Calculated properties

triclinic CrTi2O5 (space group P-1)
functional: r2SCAN+U+rVV10
magnetic moment: 0.00 μB per formula unit